Calculated properties

r2SCAN run on BaMn2P2 in I4/mmm, at 300 K finished: cubic-to-harmonic force ratio in percent at classical thermal displacements = 19, Γ_4ph as a percentage of Γ_total for heat-carrying phonons = 11, 100 × κ_C/(κ_P + κ_C) = 1
r2SCAN run on full-Heusler Co2FeSi, at 600 K finished: cubic-to-harmonic force ratio in percent at classical thermal displacements = 19, Γ_4ph as a percentage of Γ_total for heat-carrying phonons = 16, 100 × κ_C/(κ_P + κ_C) = 2
r2SCAN run on Zn4SeS3 in #215, at 600 K finished: cubic-to-harmonic force ratio in percent at classical thermal displacements = 29, Γ_4ph as a percentage of Γ_total for heat-carrying phonons = 25, 100 × κ_C/(κ_P + κ_C) = 2
r2SCAN+rVV10 run on Cu2MoSe4 in #111, at 300 K finished: cubic-to-harmonic force ratio in percent at classical thermal displacements = 18, Γ_4ph as a percentage of Γ_total for heat-carrying phonons = 11, 100 × κ_C/(κ_P + κ_C) = 2
r2SCAN run on Hg2Zn2OF6 in #227, at 300 K finished: cubic-to-harmonic force ratio in percent at classical thermal displacements = 21, Γ_4ph as a percentage of Γ_total for heat-carrying phonons = 12, 100 × κ_C/(κ_P + κ_C) = 28
r2SCAN+rVV10 run on La3AlVSe7 in P63, at 300 K finished: cubic-to-harmonic force ratio in percent at classical thermal displacements = 18, Γ_4ph as a percentage of Γ_total for heat-carrying phonons = 4, 100 × κ_C/(κ_P + κ_C) = 12
r2SCAN run on Zn3Ta2O8 in C2/c, at 600 K finished: cubic-to-harmonic force ratio in percent at classical thermal displacements = 24, Γ_4ph as a percentage of Γ_total for heat-carrying phonons = 14, 100 × κ_C/(κ_P + κ_C) = 21
r2SCAN+rVV10 run on Ag2BeSnSe4 in #121, at 300 K finished: cubic-to-harmonic force ratio in percent at classical thermal displacements = 22, Γ_4ph as a percentage of Γ_total for heat-carrying phonons = 31, 100 × κ_C/(κ_P + κ_C) = 16
r2SCAN run on Sr3V2H2O5 in #71, at 600 K finished: cubic-to-harmonic force ratio in percent at classical thermal displacements = 20, Γ_4ph as a percentage of Γ_total for heat-carrying phonons = 12, 100 × κ_C/(κ_P + κ_C) = 11
r2SCAN run on tetragonal lanthanum oxyfluoride, at 300 K finished: cubic-to-harmonic force ratio in percent at classical thermal displacements = 14, Γ_4ph as a percentage of Γ_total for heat-carrying phonons = 6, 100 × κ_C/(κ_P + κ_C) = 3
r2SCAN run on BaBi2O6 in P-31m, at 300 K finished: cubic-to-harmonic force ratio in percent at classical thermal displacements = 15, Γ_4ph as a percentage of Γ_total for heat-carrying phonons = 7, 100 × κ_C/(κ_P + κ_C) = 3
r2SCAN run on CuIn2PS2 in #119, at 600 K finished: cubic-to-harmonic force ratio in percent at classical thermal displacements = 29, Γ_4ph as a percentage of Γ_total for heat-carrying phonons = 32, 100 × κ_C/(κ_P + κ_C) = 4
r2SCAN+U run on Mg2Mo3O8 in P63mc, at 600 K finished: cubic-to-harmonic force ratio in percent at classical thermal displacements = 17, Γ_4ph as a percentage of Γ_total for heat-carrying phonons = 4, 100 × κ_C/(κ_P + κ_C) = 6
r2SCAN run on Mg3SeS2 in Immm, at 600 K finished: cubic-to-harmonic force ratio in percent at classical thermal displacements = 27, Γ_4ph as a percentage of Γ_total for heat-carrying phonons = 18, 100 × κ_C/(κ_P + κ_C) = 13
r2SCAN run on CoCr2Se3S in Cm, at 300 K finished: cubic-to-harmonic force ratio in percent at classical thermal displacements = 17, Γ_4ph as a percentage of Γ_total for heat-carrying phonons = 9, 100 × κ_C/(κ_P + κ_C) = 3
r2SCAN+U run on MnZr(AsO4)2 in #119, at 300 K finished: cubic-to-harmonic force ratio in percent at classical thermal displacements = 15, Γ_4ph as a percentage of Γ_total for heat-carrying phonons = 8, 100 × κ_C/(κ_P + κ_C) = 6
r2SCAN run on In2HfO5 in #62, at 300 K finished: cubic-to-harmonic force ratio in percent at classical thermal displacements = 15, Γ_4ph as a percentage of Γ_total for heat-carrying phonons = 11, 100 × κ_C/(κ_P + κ_C) = 26
r2SCAN+U run on Ba4FeRuO8 in #65, at 600 K finished: cubic-to-harmonic force ratio in percent at classical thermal displacements = 23, Γ_4ph as a percentage of Γ_total for heat-carrying phonons = 10, 100 × κ_C/(κ_P + κ_C) = 16
r2SCAN run on lithium hydrogen selenite in #19, at 300 K finished: cubic-to-harmonic force ratio in percent at classical thermal displacements = 19